{"compound": "lead bismuth vanadium oxide PbBiVO5", "space_group": "P-1, triclinic", "method": "r2SCAN's bands fitted to HSE06's (with spin-orbit coupling)", "energy gap E_g of the band structure used, at the HSE06+SOC level [eV]": 3.88}
{"compound": "Cd1 Ga1 S1 Sb1", "space_group": "Pmn21, orthorhombic", "system": "temperature: 300, bands: hse06, carriers: holes, doping: 19", "method": "r2SCAN's bands fitted to HSE06's (with spin-orbit coupling)", "energy gap E_g of the band structure used, at the HSE06+SOC level [eV]": 0.98}
{"compound": "Ra2AuP", "space_group": "Fm-3m", "system": "temperature: 600, bands: hse06, carriers: electrons, doping: 19", "method": "r2SCAN's bands fitted to HSE06's (with spin-orbit coupling)", "energy gap E_g of the band structure used, at the HSE06+SOC level [eV]": 1.05}
{"compound": "copper cadmium titanium telluride Cu2CdTiTe4", "space_group": "P-42m, tetragonal", "system": "temperature: 600, bands: hse06, carriers: holes, doping: 19", "method": "r2SCAN's bands fitted to HSE06's (with spin-orbit coupling)", "energy gap E_g of the band structure used, at the HSE06+SOC level [eV]": 1.01}
{"compound": "Ca1 Sb2 Te4", "space_group": "R-3m, rhombohedral", "method": "r2SCAN's bands fitted to HSE06's (with spin-orbit coupling)", "energy gap E_g of the band structure used, at the HSE06+SOC level [eV]": 0.53}
{"compound": "CaAg2S2", "space_group": "P-3m1", "method": "r2SCAN's bands fitted to HSE06's (with spin-orbit coupling)", "energy gap E_g of the band structure used, at the HSE06+SOC level [eV]": 1.87}
{"compound": "hafnium(IV) selenide", "space_group": "P-3m1, trigonal", "method": "r2SCAN's bands fitted to HSE06's (with spin-orbit coupling)", "energy gap E_g of the band structure used, at the HSE06+SOC level [eV]": 0.65}
{"compound": "Bi1 Ge1 Te3", "space_group": "P-31m, trigonal", "method": "r2SCAN's bands fitted to HSE06's (with spin-orbit coupling)", "energy gap E_g of the band structure used, at the HSE06+SOC level [eV]": 0.08}
{"compound": "Br1 Nb1 Te4", "space_group": "C2/c, monoclinic", "method": "r2SCAN's bands fitted to HSE06's (with spin-orbit coupling)", "energy gap E_g of the band structure used, at the HSE06+SOC level [eV]": 0.61}